Simulation summary

compound & symmetry & method & result \\
\hline
CdMgPb$_2$Se$_6$Sn$_2$ & No. 5 & PET-MAD-S 1.6 (machine-learned potential) & conventional cell volume (24 atoms) 633.4 Å³; volume per atom 26.39 Å³ \\
CuSc5O8 & C2 & hybrid DFT (HSE06) & conventional cell volume (84 atoms) 979.4 Å³ \\
Ag2SnS2Te & Imm2 & PET-OMat-S (machine-learned potential) & conventional cell volume (Z = 2) 334.6 Å³ \\
CsBr2F & P4/mmm & WC & conventional cell volume 131.2 Å³; number of atoms in the cell 4; volume per atom 32.80 Å³ \\